Calculated properties

Ba₂PtAuAs₂ (P6̄m2, hexagonal) / PET-MAD-S 1.6 (machine-learned potential) / conventional cell volume 160.2 Å³ / number of formula units Z 1 / volume per atom 26.70 Å³